Experimental results

## Na (low temperature)
Experimental results
Sommerfeld coefficient: 1.5 mJ/(mol K²)

## UPt3
Experimental results
Sommerfeld coefficient: 420 mJ/(mol K²)

## Cd2Re2O7 (alpha-pyrochlore)
Experimental results
Sommerfeld coefficient: 30 mJ/(mol K²)

## Bi
Experimental results
Sommerfeld coefficient: 0.0085 mJ/(mol K²)

## Sr2RuO4 (normal state)
Experimental results
Sommerfeld coefficient: 38.01 mJ/(mol K²)

## Li2Pt3B (P4332, cubic, fit above Tc)
Experimental results
Sommerfeld coefficient: 7.02 mJ/(mol K²)

## NpNiSi2 (low temperature, below 12 K)
Experimental results
Sommerfeld coefficient: 132.8 mJ/(mol K²)

## Ti (P63/mmc, α, A3)
Experimental results
Sommerfeld coefficient: 3.3 mJ/(mol K²)

## K (rough value)
Experimental results
Sommerfeld coefficient: 1.97 mJ/(mol K²)

## LiC6
Experimental results
Sommerfeld coefficient: 3.003 mJ/(mol K²)

## CePd5Al2 (I4/mmm, ZrNi2Al5 type)
Experimental results
Sommerfeld coefficient: 56 mJ/(mol K²)

## YbRh2Si2 (normal state, zero field)
Experimental results
Sommerfeld coefficient: 1420 mJ/(mol K²)